Computed values

r2SCAN+rVV10 with HSE06 band edges gives a cubic GaP(110)/cubic LiZnP(110) junction, fit 2 a barrier height for holes going from GaP to LiZnP of -0.207 eV and a barrier height for electrons going from LiZnP to GaP of 0.153 eV.
r2SCAN+rVV10 with HSE06 band edges gives a rhombohedral YOF(0001)/hexagonal BaAgSb(0001) junction a barrier height for holes going from YOF to BaAgSb of -6.43 eV and a barrier height for electrons going from BaAgSb to YOF of -0.13 eV.
r2SCAN+rVV10 with HSE06 band edges gives R-3c InF3(0001) on R-3c GaF3(10-11) a barrier height for holes going from InF3 to GaF3 of 0.490 eV and a barrier height for electrons going from GaF3 to InF3 of -0.834 eV.
HSE gives a cubic InP(100)/cubic ZnSe(100) junction, fit 2 a barrier height for holes going from InP to ZnSe of 0.11 eV.
r2SCAN+rVV10 with HSE06 band edges predicts that P63mc AlN(10-10) on Fm-3m ScN(100) has a barrier height for holes going from AlN to ScN of -1.65 eV and a barrier height for electrons going from ScN to AlN of 3.07 eV.
r2SCAN+rVV10 with HSE06 band edges predicts that a monoclinic Lu2WO6(001)/cubic ZrO2(110) junction has a barrier height for holes going from Lu2WO6 to ZrO2 of -0.46 eV and a barrier height for electrons going from ZrO2 to Lu2WO6 of -0.72 eV.
r2SCAN+rVV10 with HSE06 band edges gives a HfO2(010) (Pbca)/cubic GaP(110) junction a barrier height for holes going from HfO2 to GaP of -3.53 eV and a barrier height for electrons going from GaP to HfO2 of 0.263 eV.
r2SCAN+rVV10 with HSE06 band edges predicts that a tetragonal MgGeAs2(110)/cubic GaAs(110) junction (remark: not checked against measurements) has a barrier height for holes going from MgGeAs2 to GaAs of -0.33 eV and a barrier height for electrons going from GaAs to MgGeAs2 of -0.12 eV.